First-principles data

Q: What does r²SCAN give for ScNbFeRu (P4mm)?
A: The log moment slope with log volume is 3.25 and the hydrostatic bulk modulus is 161 GPa.

Task: estimate the HSE03 result for CoNi5 (P-62m) (at the lattice parameters of CoPd5) (remark: doubtful: the run may have ended in a false, metastable or unconverged electronic or spin state).
Answer: density of states within about 0.2 eV of the Fermi level 0.501 states/eV per atom, spin polarisation near the Fermi level -47.72 % and largest spin moment on one atom 2.221 μB

Task: estimate the EAM (force field) result for FePdPt2 (P4/mmm) (-1.5% uniaxial strain along [110]).
Answer: energy relative to the unstrained cell 2.148 meV/atom and uniaxial stress, positive in tension -3.353 GPa

Q: What does LDA give for HfRuGa5 (P4/mmm)?
A: The computed band gap is 0.0 eV.

Q: What does r²SCAN+rVV10 give for melt-quenched amorphous Sb51Se26Ge17Te6 (remark: a learned potential made the glass)?
A: The density is 5.65 g/cm³.

Q: What does r²SCAN+D4 give for ErCl2 (R3m)?
A: The barrier to sliding is 0.73 meV/Å² and the barrier to sliding, at the harder gap if there are two is 0.73 meV/Å².

Task: estimate the LDA result for ZrPtIn (P6_3/mmc) (remark: doubtful: it includes the strain energy of another functional's geometry).
Answer: formation energy -0.8 eV per atom

Task: estimate the r²SCAN result for Y8As4S3 (C2/m).
Answer: plasma energy in r2SCAN 3.07 eV, resistivity at 300 K of a square wire 8 nm wide in r2SCAN 72.9 μΩ cm, phonon-limited resistivity at 77 K by Ziman's formula in r2SCAN 6.75 μΩ cm, Drude lifetime of the electrons at 300 K in r2SCAN 11.0 fs, rise of the phonon-limited resistivity with temperature at 300 K in r2SCAN 0.368 % per K and ratio of the highest to the lowest resistivity by direction in r2SCAN 1.09

Q: What does r²SCAN give for CuAu2Sn4 (C2/m)?
A: The elastic constant (C46) is 9.8 GPa.

Task: estimate the HSE result for Cs3CdI5 (Pnma).
Answer: electronic permittivity 3.18, refractive index 1.78, birefringence 0.019, reflectance below the gap 0.079 and electronic polarisability 43.2 Å³ per formula unit

Task: estimate the MACE-MPA-0 (machine-learned potential) result for AlBiTe2 (C2/c).
Answer: volume 31 Å³ per atom

Q: What does vdW-DF-cx give for Cd3Zn3SSe5 (P3m1)?
A: The hole mass (harmonic mean over directions) is 0.279 m_e.

Task: estimate the r²SCAN+rVV10 with HSE06 band edges result for C2/m Al2O3(100) on P63/mmc WSe2(0001).
Answer: valence offset (film less substrate) -2.72 eV and conduction offset (film less substrate) 2.51 eV

Task: estimate the r²SCAN with spin–orbit coupling result for VCrB4 (Immm).
Answer: orbital moments (spins along a, V) -0.008 μB and orbital moments (spins along b, V) -0.008 μB

Q: What does r²SCAN give for Sr4Au9Al13 (P-6m2)?
A: The interband ε2 (3 eV) is 11 and the interband ε2 (5 eV) is 4.8.

Task: estimate the r²SCAN with HSE06 band edges result for H in an interstitial position (H(i)) in Bi3In5S12 (C2/m) (at the chemical potential limit most favorable to the defect) (remark: further charges may be stable).
Answer: formation energy with Fermi level at valence band top (charge +1) -0.71 eV and formation energy with Fermi level at valence band top (charge -1) 3.55 eV

Task: estimate the r²SCAN result for Yb2RhOsO6 (C2/m).
Answer: field gradient Vzz (Rh) 1.91 ×10²¹ V/m²

Q: What does r²SCAN give for YIr6Ge3Si (10-10) (P-6m2) (top layer a half layer of Ir, then Y)?
A: The work function is 3.6 eV.

Q: What does r²SCAN give for Sc3CoSi3 (C2/m)?
A: The resistivity times mean free path along worst axis is 73.8 ×10⁻¹⁶ Ω m².

Q: What does BEEF-vdW give for Mn2Ge (P63/mmc) (no spin)?
A: The volume is 12 Å³ per atom.

Task: estimate the r²SCAN+rVV10 result for In2SeS (P3m1).
Answer: energy above hull 159 meV/atom, cohesive energy 3.29 eV/atom and density 4.39 g/cm³

Q: What does r²SCAN give for Ba5Zn4Ga (P4/mmm)?
A: The interband ε2 (3 eV) is 3.6 and the interband ε2 (5 eV) is 3.0.

Task: estimate the r²SCAN+rVV10 result for Ba2Ca4Bi3F2 (I4/mmm).
Answer: log moment slope with log volume 0.88 and hydrostatic bulk modulus 39.6 GPa

Task: estimate the r²SCAN0 result for Heusler Co2FeSi.
Answer: volume 11 Å³ per atom